Task: estimate the r²SCAN+rVV10 result for C24H30CdN4O10S2 (space group C2, no. 5).
Answer: unit cell volume (Z = 2) 1328 Å³

Task: estimate the PBEsol result for Zr3NiO (space group Cmcm, no. 63).
Answer: volume of the unit cell (20 atoms) 312.2 Å³

Task: estimate the PBE result for PbTa3C2Ge2 (space group Cmm2, no. 35).
Answer: volume of the unit cell 325.2 Å³ and number of atoms in the cell 16

Task: estimate the PET-OMAD-S (machine-learned potential) result for TaVS5 (space group Pm, no. 6).
Answer: unit cell volume 146.4 Å³ and number of formula units Z 1

Task: estimate the OFR2 result for Hf2TlC MAX phase.
Answer: unit cell volume 139.4 Å³ and number of atoms in the cell 8

Q: What does PBEsol give for In2BiP (space group P-4m2, no. 115)?
A: The unit cell volume is 124.6 Å³, the number of formula units Z is 1 and the volume per atom is 31.15 Å³.

Q: What does rev-vdW-DF2 give for MoTeSe (space group C2/m, no. 12)?
A: The conventional cell volume is 282.6 Å³ and the number of formula units Z is 4.

Task: estimate the LDA result for InGaAlAs3 (space group P3m1, no. 156).
Answer: volume of the unit cell (6 atoms) 143.3 Å³ and volume per atom 23.89 Å³

Q: What does PBEsol give for Al3NPSb (space group Cm, no. 8)?
A: The cell volume V (Z = 2) is 220.4 Å³.

Task: estimate the r²SCAN+U+rVV10 result for Ti2BrCl3 (space group Ima2, no. 46).
Answer: volume of the unit cell 581.5 Å³ and number of formula units Z 4

Task: estimate the Stillinger-Weber (force field) result for zincblende mercury sulfide.
Answer: cell volume V 201.0 Å³ and number of atoms in the cell 8

Task: estimate the revTPSS result for Na6CdSn2 (space group C2/m, no. 12).
Answer: unit cell volume (18 atoms) 525.4 Å³ and volume per atom 29.19 Å³